Simulation summary

Heusler Ru2MnSi (Fm-3m, no. 225)
functional: r²SCAN
magnetization M: 0.00 μ_B/atom

thallium mercury rhodium oxide (Tl2Hg2RhO6) (C2/m, no. 12)
functional: r²SCAN
N(EF) including spin-orbit coupling: 0.20 per eV per atom

AlSbTe3 (P21/m, no. 11)
functional: r²SCAN+rVV10
number of electrons in occupied 3p states per Al atom: 1.8
number of electrons in occupied 5s states per Sb atom: 1.9
centroid of the occupied Sb 5s PDOS (E_VBM = 0): -8.90 eV
number of electrons in occupied 5p states per Sb atom: 2.7
number of electrons in occupied 5s states per Te atom: 1.8
centroid of the occupied Te 5s PDOS (E_VBM = 0): -11.20 eV

barium palladium copper phosphide (BaPdCu5P2) (P4/mmm, no. 123)
functional: r²SCAN
shear modulus of elasticity: 25.5 GPa
Young's modulus (Y): 69.0 GPa
Poisson ratio (ν): 0.36
theoretical density: 6.94 g/cm3
bulk modulus B: 79.5 GPa
universal anisotropy index A^U: 5.6

lutetium aluminum oxide (Lu3AlO6) (Cmc21, no. 36), at 600 kelvin
functional: r²SCAN
a-axis lattice thermal conductivity: 2.7 W m⁻¹ K⁻¹
lattice thermal conductivity along [010]: 2.3 W m⁻¹ K⁻¹
LTC along the c-axis: 3.4 W m⁻¹ K⁻¹

monoclinic ZrO2(110) with a rhombohedral RbHoSe2(10-14) overlayer
functional: r²SCAN+rVV10
separation work: 0.72 J/m²
minimum atom–atom distance between film and substrate: 2.20 angstrom
dipole potential step across the interface: 0.14 eV

Cs-Sr-Ca-Bi compound Cs2SrCaBi2 (P-4m2, no. 115)
functional: r²SCAN+rVV10
Sr quadrupolar coupling magnitude: 23.1 MHz
highest pure quadrupole resonance frequency of strontium: 3.85 MHz
electric field gradient (EFG) Vzz at calcium nuclei: 1.54 ×10²¹ V/m²
Ca quadrupolar asymmetry parameter ηQ: 0.00
Ca quadrupolar coupling magnitude: 1.52 MHz
highest pure quadrupole resonance frequency of calcium: 0.326 MHz

calcium indium phosphide (Ca3InP3) (Pnma, no. 62), n-type carriers
functional: HSE06 + SOC
(S²σ/τ)_max at T = 300 K: 5.7 ×10¹⁰ W/(m K² s)
(S²σ/τ)_max at T = 600 K: 17 ×10¹⁰ W/(m K² s)
(S²σ/τ)_max at T = 900 K: 27 ×10¹⁰ W/(m K² s)

francium palladium hydride (Fr2PdH6) (Fm-3m, no. 225), neutral H self-interstitial (H_i), vs. pure elements, 36 atoms/cell
functional: PBEsol
formation energy E_f: 2.17 eV

La2Pd4SnSb3 (P-4m2)
functional: r²SCAN
heat of formation: -0.95 eV per atom

C10H6CdN12 (I41/amd, no. 141)
functional: r²SCAN+rVV10
heat of formation: 0.13 eV per atom

Mg2ZnSe2S (Cmc21)
functional: r²SCAN
rms vibrational amplitude of magnesium along a single axis at T = 0 K: 0.060 angstrom
rms vibrational amplitude of zinc along a single axis at T = 0 K: 0.049 angstrom
rms vibrational amplitude of selenium along a single axis at T = 0 K: 0.045 angstrom
rms vibrational amplitude of sulfur along a single axis at T = 0 K: 0.052 angstrom

Sr2CuZn2P3 (P63/mmc), at 300 K
functional: r²SCAN
frequency at 50% cumulative lattice thermal conductivity for 100 nm grains: 80 cm⁻¹
frequency at 90% cumulative lattice thermal conductivity for 100 nm grains: 127 cm⁻¹

monoclinic HfO2(11-1) with a face-centered cubic Au(100) overlayer
functional: r²SCAN+rVV10
minimum atom–atom distance between film and substrate: 2.19 angstrom
dipole potential step across the interface: 0.44 eV

yttrium aluminum oxide (Y4Al4O11) (P1, no. 1)
functional: r²SCAN
remark: signs depend on the cell's orientation
Pockels tensor component r32: 0.68 pm/V
Pockels tensor component r63: -0.64 pm/V
Pockels tensor component r52: -0.62 pm/V
Pockels tensor component r42: -0.47 pm/V
Pockels tensor component r53: -0.42 pm/V
Pockels tensor component r41: -0.41 pm/V

magnesium gallium tin arsenide (MgGa2SnAs4) (I-42m, no. 121)
functional: r²SCAN
calculated band gap: 0.78 eV

BiScSe3 (P21/m), (10-2) surface, ending in Se over BiSe, Sc and Se, from the bulk band edges
functional: r²SCAN+rVV10
surface electron affinity (EA): 4.55 eV

potassium sodium bismuth antimonide (K2Na4BiSb) (P-6m2, no. 187)
functional: r²SCAN+rVV10 shifted to the HSE06 gap
RI at 589 nm (polarization ⊥ c): 3.19
refractive index for 589 nm light polarised parallel to the c-axis: 5.07

potassium cerium indium chloride (K2CeInCl8) (P2/m, no. 10)
functional: r²SCAN+U
energy above hull (E_hull): 68 meV/atom
theoretical density: 2.68 g/cm3

Pd-Cu-Zn compound Pd4CuZn8 (Pmm2, no. 25)
functional: r²SCAN
real part ε1 of the complex permittivity for 633 nm light: -13
imaginary dielectric function ε2(633 nm): 12

zirconium indium nitride (Zr2InN) (P63/mmc, no. 194), (10-11) surface plane
functional: LDA
electron work function: 4.08 eV

NiWO4 (nickel tungsten oxide) (P2/c, no. 13), -0.75% equibiaxial strain in (010)
functional: r²SCAN+rVV10
remark: not the ground state
magnetization M: 0.33 μ_B/atom

Cd4Hg2S4TeSe (P1, no. 1), ε_biax = +4.5% in the (001) plane, all other strains zero
functional: PBEsol
remark: doubtful: the gap is so narrow that the bands may be crossed or inverted
calculated band gap: 0.04 eV

Mo-Ir compound MoIr (P4/mmm, no. 123)
functional: vdW-DF2
calculated band gap: 0.00 eV
experimental value: MoIr (Pmma): band gap = 0 eV (a metal, no gap)

ZnNbO3F (C2/m)
functional: r²SCAN
splitting of the top two valence bands: 0.37 eV

Na5Hf2F13 (C2/m)
functional: r²SCAN
second-order elastic constant C44: 17.6 GPa
second-order elastic constant C55: 29.9 GPa
second-order elastic constant C66: 16.5 GPa
second-order elastic constant C15: 5.9 GPa
second-order elastic constant C25: 1.4 GPa
second-order elastic constant C35: 0.6 GPa

t-HfO2(100) with a hexagonal ZnO(11-20) overlayer, fit 2
functional: r²SCAN+rVV10 with HSE06 band edges
Ev(ZnO) - Ev(HfO2): 1.00 eV
Ec(ZnO) - Ec(HfO2): -2.78 eV
experimental value: the interface of ZnO with HfO2: conduction band offset = 2.29 eV (HfO2's edge is the higher)

Zr-Ti-Ta-Co compound ZrTiTa2Co2 (Cmme, no. 67), periodic 2/2 multilayer
functional: PBEsol
calculated band gap: 0.00 eV

CaTaNO2 (Imma, no. 74)
functional: HSE06
theoretical density: 6.938 g/cm3
mean distance to the closest neighbouring atom: 2.153 angstrom
unit-cell edge length a: 5.683 angstrom
unit-cell parameter b: 7.894 angstrom
c: 5.699 angstrom
mean bond length between the Ca site and its 12 nearest neighbours: 2.827 angstrom

LaY2Cu2Al7 (R-3m)
functional: r²SCAN
Im ε_inter at ħω = 3 eV: 16
Im ε_inter at ħω = 5 eV: 8.5

Ag3In2(PO4)3 (C2/c)
functional: r²SCAN
splitting of the top two valence bands: 0.00 eV

yttrium gallium germanide (YGaGe2) (P4/mmm, no. 123)
functional: MACE-MPA-0 (machine-learned potential)
Hill shear modulus: 22.19 GPa
isotropic Young's modulus in the Voigt–Reuss–Hill (VRH) scheme: 60.27 GPa
elastic stiffness c11: 92.36 GPa
elastic stiffness c12: 68.50 GPa
elastic stiffness c13: 56.66 GPa
elastic stiffness c33: 91.58 GPa